First-principles data

| crystal | space group | measured | method | result |
|---|---|---|---|---|
| Sc4N | C2/m | - | r²SCAN | mass per unit volume 3.33 g cm⁻³; ΔE vs. competing phases 22 meV atom⁻¹; cohesive energy (E_coh) 5.04 eV per atom; total DOS at the Fermi energy 0.57 per eV per atom |
| Ba3Ca2Au4 | C2/m | - | r²SCAN | mass per unit volume 7.19 g cm⁻³ |
| zirconium trisulfide | P21/m | density 3.82 g/cm³ | r2SCAN+rVV10 | mass per unit volume 3.72 g cm⁻³; ΔE vs. competing phases -92 meV atom⁻¹; cohesive energy (E_coh) 5.24 eV per atom |
| Ca2MgRu2 | Immm | - | GGA-PBEsol | mass per unit volume 4.775 g cm⁻³; average nearest-neighbor distance 2.706 Å; unit cell dimension a 4.664 Å; cell parameter along the b axis 4.945 Å; length of lattice vector c 9.245 Å; mean distance d_avg of the 3 nearest atoms from the Ru site 2.535 Å |
| Ba2AuAg3Pb4 | P-4m2 | - | r²SCAN | mass per unit volume 9.382 g cm⁻³; average nearest-neighbor distance 3.039 Å; unit cell dimension a 4.951 Å; length of lattice vector c 11.73 Å; mean first-shell distance ⟨R⟩ for the Pb site 2.896 Å |
| melt-quenched amorphous Si–Ta–Ti–O–N (16.1 at.% Si, 14.1 at.% Ta, 1.9 at.% Ti, 61.1 at.% O and 6.8 at.% N) | - | - | a learned potential | ρ_mass 4.481 g cm⁻³; number of atoms per unit volume 64.668 atoms/nm³; coordination number averaged over all cations 4.548 |
| Fe3Pd8 | C2/m | - | r²SCAN | mass per unit volume 10.71 g cm⁻³; ΔE vs. competing phases 7 meV atom⁻¹; cohesive energy (E_coh) 4.40 eV per atom; total DOS at the Fermi energy 0.48 per eV per atom |
| Lu2Mn3Si | R-3m | - | r²SCAN | mass per unit volume 8.47 g cm⁻³; ΔE vs. competing phases 68 meV atom⁻¹; cohesive energy (E_coh) 4.16 eV per atom; total DOS at the Fermi energy 0.65 per eV per atom |